First-principles data

Calculations on Mo3Ge (space group Pm-3n, No. 223) (in the V3Ge lattice) with PBE (remark: doubtful) yield a density of states within about 0.2 eV of the Fermi level of 0.380 states/eV per atom.
Calculations on hcp titanium (under an applied pressure of 1.5 GPa) with AM05 yield a density of states within about 0.2 eV of the Fermi level of 1.044 states/eV per atom and a mean Fermi velocity of 2.642 10⁵ m/s.